Q: What does PET-OMat-S (machine-learned potential) give for BiSnAu (P-43m, no. 215)?
A: The volume of the unit cell is 332.7 Å³, the number of formula units Z is 4 and the volume per atom is 27.73 Å³.

Q: What does r²SCAN+rVV10 give for InOF (Fddd, no. 70)?
A: The volume of the unit cell (Z = 16) is 600.3 Å³.

Q: What does r²SCAN+rVV10 give for Cs₃SbS₃ (P2₁3, no. 198)?
A: The volume of the unit cell (28 atoms) is 1066 Å³.

Task: estimate the PBEsol result for BaCs₂Cl₄ (I4/mmm, no. 139).
Answer: volume of the unit cell (14 atoms) 598.1 Å³ and volume per atom 42.72 Å³

Task: estimate the r2SCAN result for InAu₂Ca (Fm-3m, no. 225).
Answer: volume of the unit cell (Z = 4) 341.7 Å³ and volume per atom 21.36 Å³

Task: estimate the PBE result for 1T-NiTe₂ (P-3m1, no. 164).
Answer: volume of the unit cell (3 atoms) 69.96 Å³

Q: What does r²SCAN+rVV10 give for TlBrCl4 (C2/c)?
A: The volume of the unit cell (Z = 4) is 783.6 Å³ and the volume per atom is 32.65 Å³.

Task: estimate the PET-OMat-S (machine-learned potential) result for HfCo₂Si₂ (I4/mmm, no. 139).
Answer: volume of the unit cell 133.6 Å³, number of atoms in the cell 10 and volume per atom 13.36 Å³

Task: estimate the PET-MAD-S 1.6+D3(BJ) (machine-learned potential) result for Sb2Se2Te (R3m).
Answer: volume of the unit cell (hexagonal axes) 433.4 Å³, number of atoms in the cell 15 and volume per atom 28.89 Å³

Q: What does PBEsol give for TaSi₃C₄ (P3m1, no. 156)?
A: The volume of the unit cell is 90.22 Å³, the number of atoms in the cell is 8 and the volume per atom is 11.28 Å³.

Q: What does PBEsol give for InPtTi (P-62m, no. 189)?
A: The volume of the unit cell (Z = 3) is 155.8 Å³ and the volume per atom is 17.31 Å³.

Task: estimate the LDA result for zinc-blende CdSe.
Answer: volume of the unit cell 216.8 Å³, number of formula units Z 4 and volume per atom 27.10 Å³